DFT results

With HSE06, we obtain for monoclinic fergusonite lutetium niobate an electronic contribution to the dielectric constant of 4.35, a n of 2.09, a Δn of 0.108, a reflectance in the transparent region below the gap of 0.124 and an electronic contribution to the polarizability of 8.96 Å³ per formula unit.